DFT results

Ti3Sb–c-BN(001) interface by DFT-r2SCAN => interface energy 2.49 J m-2
orthorhombic B2BeC2 in No. 59 by DFT-r2SCAN => ρ_calc 2.33 g/cc, cohesive energy 6.43 eV/atom
orthorhombic Ba2LaMnTe5 in No. 36 by r2SCAN+rVV10 => band gap pressure coefficient -19.6 meV/GPa, computed ∂Eg/∂(ln V) 0.63 eV, computed hydrostatic deformation potential of the lowest direct gap (dE/d ln V) 0.63 eV, logarithmic volume derivative of the magnetic moment 0.15, K 32.0 GPa
orthorhombic B4MoNb2Ti3 in No. 38 by DFT-r2SCAN => bulk modulus K 227 GPa
Ba2TaO4 in I4/mmm by DFT-r2SCAN => G 57 GPa, Young modulus 149 GPa
amorphous Hf80Ti20 oxide by r2SCAN+rVV10 (remark: a learned potential made the glass) => harmonic cV at 100 K 0.126 kJ/(kg K), harmonic cV at 150 K 0.189 kJ/(kg K), harmonic cV at 200 K 0.240 kJ/(kg K), harmonic cV at 250 K 0.278 kJ/(kg K), harmonic cV at 300 K 0.305 kJ/(kg K), harmonic cV at 400 K 0.341 kJ/(kg K)
tetragonal HfMn2Ti3 in No. 123 by DFT-r2SCAN => CIE 1976 lightness 72, a* value 4, colour coordinate b* 1, C* value in CIELAB color space 4
monoclinic CCaLa in No. 12 by DFT-r2SCAN => V/N 31.4 Å³/atom
tetragonal CaKSb in No. 129 by DFT-PBEsol => lowest optical phonon frequency at Γ (imaginary shown as negative) 54.20 cm^-1, average high-frequency dielectric constant 6.224, long-wavelength index of refraction (isotropic average) 2.495
monoclinic C11H18O3 in No. 4 by r2SCAN+rVV10 => E(VB) − E(VB−1) 0.02 eV
monoclinic B2CEu2Os2 in No. 12 by DFT-r2SCAN => maximum local magnetic moment 6.61 μB, magnetisation μ0M 0.00 T, absolute DOS spin polarization at EF 0.00 %, energy of the lowest non-ferromagnetic order relative to the ferromagnetic state -7 meV per magnetic atom
amorphous 26.6In2O3·34.2SnO2·22.8GeO2·16.5ZrO2 by r2SCAN+rVV10 (remark: a learned potential made the glass) => electronic dielectric constant 4.13, static dielectric constant κ 16.3
orthorhombic GeLiMnO4 in No. 74 by r2SCAN+U => electron effective mass along b 1.3 m_0, electron effective mass along a 2.7 m_0, electron mass parallel to the c-axis 5.2 m_0
LiNa2BiBr6 in R3 by TASK (remark: doubtful) => hole eff. mass (directional harmonic avg.) 4.134 m_0
tetragonal N3ScZr2(001) surface in No. 139 by DFT-r2SCAN => WF 1.86 eV
orthorhombic S4Sc2Sr in No. 62, interstitial S by r2SCAN with HSE06 band edges (remark: further charges may be stable) => (0/−2) level relative to the valence band maximum 2.06 eV, (0/−2) level's depth below the conduction band minimum 0.27 eV